First-principles data

Calculations on NiRhSi2Y (I-4m2) with r2SCAN meta-GGA yield a shear modulus G of 80.0 GPa, an elastic modulus (E) of 204 GPa, a Poisson ratio of 0.28, a volumetric mass density of 6.55 g cm⁻³, a hydrostatic bulk modulus of 152 GPa and a universal anisotropy factor AU of 0.17. Calculations on AlPt7Si2 (I4/mmm) with r2SCAN meta-GGA yield a real dielectric function ε1(633 nm) of -0.31 and an ε2 at 633 nm of 26. Calculations on Zr2PdH2 (I4/mmm) with r2SCAN meta-GGA yield a cell volume per atom of 13 Å3/atom. With GAM, we obtain for ordered GaP0.4As0.4Sb0.2 (R3m) a lowest optical-branch frequency at the BZ center (negative for an imaginary mode) of 42.07 cm⁻¹. Calculations on NaTbSi2O6 (P21/c) with HSE06 hybrid DFT (remark: 4f levels left out) yield a calculated electronic band gap of 6.5 eV. Calculations on cubic Li2S(110)/pyroxene-type BiGaO3(001) with r2SCAN+rVV10 yield an ideal work of separation of 1.05 J/m2, a closest atomic contact across the interface of 1.88 angstrom and an interface dipole barrier of -0.583 eV. Calculations on the (110) surface plane of Ni5Sc4Sr (P4/mmm) (9.0 Å film) with WC (remark: doubtful: it includes the strain energy of another functional's geometry) yield a surface formation energy of 1.3 J/m2. With r2SCAN meta-GGA, we obtain for K6O5Pb2 (P-1) a valence-band separation Ev1 − Ev2 of 0.01 eV. Calculations on BiCl6FrMn (P312) with r2SCAN+U+rVV10 yield an absolute local spin moment on Mn including SOC of 4.50 Bohr magnetons and a net spin magnetic moment including spin–orbit interaction of 5.00 μB per formula unit. With r2SCAN meta-GGA, we obtain for the (10-11) surface of KCu4As2 (R-3m) (ending in Cu over Cu and, on the other side, ending in As over Cu) an average surface formation energy of 0.89 J/m2 and an average of the principal surface stresses (mean of both faces, tension positive) of 0.0 N/m. With r2SCAN+rVV10, we obtain for C18H38Cl4CrO4Zn2 (P-1) a single-crystal elastic constant C45 of -1.3 GPa, a single-crystal elastic constant C46 of -0.6 GPa and a single-crystal elastic constant C56 of -0.4 GPa. Calculations on Sr substituting for Ba in Ba2CaF6 (Immm) (1 in 8) with GAM (remark: doubtful: it includes the strain energy of another functional's geometry) yield an energy of substitution of 0.0 eV. With r2SCAN meta-GGA, we obtain for CNb3Si (Cmcm) an average on-site force constant of Nb of 244 N/m, an average on-site force constant of Si of 205 N/m and an average on-site force constant of C of 237 N/m. With r2SCAN+rVV10 and r2SCAN, we obtain for PSSb (P1) a maximum longitudinal piezoelectric modulus e of 0.51 C/m², a maximum longitudinal piezoelectric coefficient d33* of 22.1 pC/N, a max. shear d coefficient of 39.3 pC/N, a magnitude of the piezoelectric charge constant under hydrostatic pressure of 13.6 pC/N, an effective g33 along the optimum direction of 187 mV m/N and a square of the maximum thickness-mode electromechanical coupling factor of 7.3 %. With HSE06 hybrid DFT, we obtain for Li7O6Ta (R3) a magnetic moment of 0.0 μ_B/atom. With r2SCAN with HSE06 band edges, we obtain for Cl on O's site in Mg3V2O8 (R-3m) (site 18h at 0.15 0.85 0.58) a zero-phonon energy for hole capture at a centre of charge 0 of 2.87 eV, a dFC (hole capture, initial charge state 0) of 1.03 eV, an average phonon energy for hole capture in charge state 0 of 73 meV, a Huang–Rhys factor S (lower bound, hole capture, q = 0) of 14.2, a classical NMP hole-capture barrier (initial charge state 0) of 0.83 eV and an Eem (radiative h⁺ capture, initial charge 0) of 1.84 eV.